Calculated properties

Co3O4Sr in I-42m, no. 121 by r2SCAN -> max. atomic moment 2.40 μB
AsBaKPt in Pnma, no. 62 by r2SCAN -> calculated density 6.75 g/cm^3, decomposition energy (negative if stable) 45 meV atom⁻¹, cohesive energy per atom 3.71 eV per atom, density of states at the Fermi level 0.12 per eV per atom
As4CdGa2Si in I-42m, no. 121 by HSE06 -> net magnetic moment μ 0.00 Bohr magnetons per atom
BaSe5Si2 in Fd-3m, no. 227 by r2SCAN+rVV10 -> calculated Kane energy EP of the lowest direct interband transition 0.00 eV